## AlCo6Fe5 [Immm]
r²SCAN results
density of states at the Fermi level: 0.19 per eV per atom

## La3Au2Sb3 [P63/mmc]
r2SCAN+rVV10 results
density of states at the Fermi level: 0.072 per eV per atom

## SnNi2Hf2 [P4/mbm]
r²SCAN results
density of states at the Fermi level: 0.37 per eV per atom

## In2ZnPt2 [Immm]
r²SCAN results
density of states at the Fermi level: 0.30 per eV per atom

## Ga3Au4ScCa2 [P-4m2]
r²SCAN results
density of states at the Fermi level: 0.51 per eV per atom

## Au5YCa4 [P4/mmm]
r²SCAN results
density of states at the Fermi level: 0.67 per eV per atom

## ReTmSr2O6 [Fm-3m]
r²SCAN results
density of states at the Fermi level: 0.33 per eV per atom

## InBi2O5 [Pnma]
r²SCAN results
density of states at the Fermi level: 0.18 per eV per atom